{"formula": "TaNbN2", "sg": "No. 156", "xc": "DFT-PBEsol", "unit-cell volume [Å³]": 51.33, "number of atoms in the cell": 4, "volume per atom [Å³]": 12.83}
{"formula": "Y3ScNi4Sb4", "sg": "No. 215", "xc": "DFT-PBEsol", "cell volume [Å³]": 240.4, "number of formula units Z": 1}
{"formula": "Ga3Al2Sb5", "sg": "No. 119", "xc": "AM05", "unit-cell volume [Å³]": 586.4, "number of atoms in the cell": 20}
{"formula": "In2Ga3P5", "sg": "No. 5", "xc": "vdW-DF", "conventional cell volume (20 atoms) [Å³]": 486.9, "volume per atom [Å³]": 24.34}
{"formula": "NpGa4", "sg": "No. 74", "xc": "DFT (r2SCAN)", "cell volume V [Å³]": 378.6, "number of formula units Z": 4}
{"formula": "W5Ge", "sg": "No. 65", "xc": "SevenNet-l3i5 (machine-learned potential)", "conventional cell volume (12 atoms) [Å³]": 191.2}
{"formula": "Mg2CoCuO6", "sg": "R3", "xc": "DFT (r2SCAN)", "unit cell volume (hexagonal axes, 30 atoms) [Å³]": 284.8}
{"formula": "FrRbAg2Te2", "sg": "No. 12", "xc": "DFT-PBEsol", "cell volume V [Å³]": 422.3, "number of formula units Z": 2, "volume per atom [Å³]": 35.19}
{"formula": "BaMoO4", "sg": "No. 11", "xc": "hybrid DFT (HSE06)", "volume of the unit cell [Å³]": 212.7, "number of formula units Z": 2}
{"formula": "K3V4O10(BO3)", "sg": "No. 143", "xc": "HSEsol", "volume of the conventional unit cell [Å³]": 306.8, "number of atoms in the cell": 21}
{"formula": "CaZnPN", "sg": "No. 129", "xc": "DFT-PBEsol", "conventional cell volume (8 atoms) [Å³]": 122.9}
{"formula": "LiYSe2", "sg": "No. 166", "xc": "DFT (r2SCAN)", "volume of the conventional unit cell (hexagonal axes, Z = 3) [Å³]": 278.0, "volume per atom [Å³]": 23.17}